Calculated properties

Mo2MnO7 (space group P4_2/m)
functional: PBE
density: 1.61 g cm⁻³
energy relative to the most stable decomposition products: 53 meV per atom
atomisation energy per atom: 5.70 eV atom⁻¹

tetragonal spinel Cr2NiO4
functional: r2SCAN+U
density: 5.24 g cm⁻³
measured: Cr2NiO4 (spinel, Fd-3m): density 5.27 g/cm³